Computed values

With r2SCAN, we obtain for orthorhombic Cu6AuGe2 [Immm, No. 71] an occupation n_4p per Ge atom of 3.2 and a centroid of the occupied Ge 4p PDOS (EF = 0) of -4.29 eV.
Calculations on triclinic C9H13N4NdO9 [P-1, No. 2] with r2SCAN+rVV10 yield an occupation n_2p per N atom of 3.3, a barycentre of the filled part of the N 2p band referenced to the valence band edge Ev of -4.03 eV, an occupation n_1s per H atom of 0.4 and a barycentre of the filled part of the H 1s band referenced to the valence band edge Ev of -6.80 eV.
Calculations on Li3RhNp2Se6 [C2/m] with r2SCAN yield an occupation n_4d per Rh atom of 8.0, a barycentre of the filled part of the Rh 4d band referenced to the valence band edge Ev of -2.75 eV, an occupation n_6d per Np atom of 2.0, an occupation n_5f per Np atom of 4.2, a barycentre of the filled part of the Np 5f band referenced to the valence band edge Ev of -0.70 eV and an occupation n_4p per Se atom of 4.7.
Calculations on hexagonal Sc6CrGa2 [P-62m, No. 189] with r2SCAN yield an occupation n_4p per Ga atom of 2.8 and a centroid of the occupied Ga 4p PDOS (EF = 0) of -1.85 eV.
Calculations on monoclinic K2CN4O5 [P21/c, No. 14] with r2SCAN yield an occupation n_3p per K atom of 6.0, a barycentre of the filled part of the K 3p band referenced to the valence band edge Ev of -11.22 eV, an occupation n_2p per C atom of 1.7, a barycentre of the filled part of the C 2p band referenced to the valence band edge Ev of -6.14 eV, an occupation n_2p per N atom of 2.6 and a barycentre of the filled part of the N 2p band referenced to the valence band edge Ev of -4.36 eV.
Calculations on orthorhombic Ta2Nb5Cr [Pbam, No. 55] with r2SCAN yield an occupation n_5d per Ta atom of 3.9, a centroid of the occupied Ta 5d PDOS (EF = 0) of -1.79 eV, an occupation n_4d per Nb atom of 4.3, a centroid of the occupied Nb 4d PDOS (EF = 0) of -1.77 eV, an occupation n_3d per Cr atom of 4.9 and a centroid of the occupied Cr 3d PDOS (EF = 0) of -2.08 eV.
Calculations on Ti3ZnC2 MAX phase with r2SCAN yield an occupation n_3d per Ti atom of 2.8, a centroid of the occupied Ti 3d PDOS (EF = 0) of -2.45 eV, an occupation n_3d per Zn atom of 10, a centroid of the occupied Zn 3d PDOS (EF = 0) of -6.79 eV, an occupation n_2p per C atom of 3.4 and a centroid of the occupied C 2p PDOS (EF = 0) of -3.27 eV.
With r2SCAN, we obtain for tetragonal Sc2TiZnO [P4/mmm, No. 123] an occupation n_2p per O atom of 4.9 and a centroid of the occupied O 2p PDOS (EF = 0) of -7.40 eV.
With r2SCAN+rVV10, we obtain for monoclinic As2O3 [P21, No. 4] an occupation n_4s per As atom of 1.4, a barycentre of the filled part of the As 4s band referenced to the valence band edge Ev of -7.26 eV, an occupation n_4p per As atom of 1.7, a barycentre of the filled part of the As 4p band referenced to the valence band edge Ev of -4.08 eV, an occupation n_2p per O atom of 4.9 and a barycentre of the filled part of the O 2p band referenced to the valence band edge Ev of -3.63 eV.
Calculations on orthorhombic SrCuP2 [Cmcm, No. 63] with r2SCAN yield an occupation n_3d per Cu atom of 9.7, a centroid of the occupied Cu 3d PDOS (EF = 0) of -3.59 eV, an occupation n_3p per P atom of 4.0 and a centroid of the occupied P 3p PDOS (EF = 0) of -3.53 eV.